| Compound | Space group | Functional | Result |
|---|---|---|---|
| CsRbNaF3 | P21/m | r2SCAN shifted to the HSE06 gap | onset of direct absorption at 1 per μm 7.71 eV; calculated onset above band gap 0.15 eV; onset of direct absorption at 10 per μm 8.70 eV; direct absorption at 589 nm 0.00 per μm; efficiency of an ideal solar cell 0.5 μm thick by direct absorption 0.0 % |
| VSe$_{2}$ (vanadium(IV) selenide) | Pa-3, No. 205 | r2SCAN+rVV10 | largest atomic moment 2.40 μB; magnetisation 0.58 T; lead of parallel spins over the best other order 15.7 meV per magnetic atom |